Ag (111) on a rock salt-structured LiCl (001) substrate by r²SCAN+rVV10 (remark: this method failed a lab check: a work of adhesion's change between two substrates) → work of separation 0.370 J/m², adhesion energy Wad (capped at twice the metal's surface energy) 0.365 J/m², contact angle 135 °
trigonal ZrTe2 (0001)/monoclinic NbSb2 (001) by r²SCAN+rVV10 → work of separation 1.25 J/m², shortest nearest-neighbour distance across the interface 2.76 Å, contact potential difference 1.25 eV
monoclinic Cu2SiSe3 (010)/cubic ZnSe (110) by r²SCAN+rVV10 → work of separation 1.08 J/m², shortest nearest-neighbour distance across the interface 2.38 Å, potential step due to the interface dipole 0.441 eV
cubic Ba2MgWO6 (110)/antiperovskite Na3OCl (110) by r²SCAN+rVV10 → work of separation 0.60 J/m², shortest nearest-neighbour distance across the interface 2.21 Å, potential step due to the interface dipole 0.94 eV
F-43m GaAs(110) on I4/mmm Ba3In2O6(001), fit 2 by r²SCAN+rVV10 → work of separation 0.504 J/m², shortest nearest-neighbour distance across the interface 1.92 Å, potential step due to the interface dipole 1.61 eV
Fm-3m HgF2(100) on I-4 Cu2ZnGeTe4(001) by r²SCAN+rVV10 → work of separation 1.03 J/m², shortest nearest-neighbour distance across the interface 1.81 Å, potential step due to the interface dipole 1.39 eV
chalcopyrite CuInTe2 (110)/rhombohedral In5Cl9 (01-12) by r²SCAN+rVV10 → work of separation 0.261 J/m², shortest nearest-neighbour distance across the interface 2.65 Å, potential step due to the interface dipole 0.00584 eV
cubic RbCaF3 (100)/PbFCl-type LaSF (001) by r²SCAN+rVV10 → work of separation 0.623 J/m², shortest nearest-neighbour distance across the interface 2.39 Å, potential step due to the interface dipole -3.27 eV
rocksaline MgMoN2 (10-12)/orthorhombic PbZrO3 (001) by r²SCAN+rVV10 → work of separation 2.09 J/m², shortest nearest-neighbour distance across the interface 2.03 Å, potential step due to the interface dipole 1.17 eV
D03 LaMg3 (110)/rutile RuO2 (100) by r²SCAN+rVV10 → work of separation 5.11 J/m², shortest nearest-neighbour distance across the interface 1.98 Å, contact potential difference -2.25 eV
Pmc21 AlInN2(010) [wurtzite (10-10)] on P42/mnm GeO2(110) by r²SCAN+rVV10 → work of separation 0.88 J/m², shortest nearest-neighbour distance across the interface 2.13 Å, potential step due to the interface dipole -1.47 eV
zircon-type HfSiO4 (100)/tetragonal AgGaSe2 (101) by r²SCAN+rVV10 → work of separation 0.41 J/m², shortest nearest-neighbour distance across the interface 1.93 Å, potential step due to the interface dipole -0.13 eV